Computed values

Formula, Symmetry, System, Method, Result
Cd2GeSiP4, "I-4, tetragonal", -, GW (G₀W₀@r²SCAN), computed bandgap energy 2.16 eV
CsLiAg4Bi2, "P3m1, trigonal", -, DFT (r2SCAN), enthalpy of formation -0.12 eV atom⁻¹
NaSr3TaS6, R-3c, -, r²SCAN+SOC, VB spin splitting 0.00 meV; valence-band spin-splitting strength α_v 0.00 eV Å; conduction-band spin splitting 0.00 meV; conduction-band spin-splitting coefficient α 0.00 eV Å
SiPN3, P21, at 300 K, DFT (r2SCAN), heat-carrier mean free path (median) 270 nm; median group velocity of heat-carrying phonons 5.9 km s⁻¹; median lifetime of heat-carrying phonons 45 ps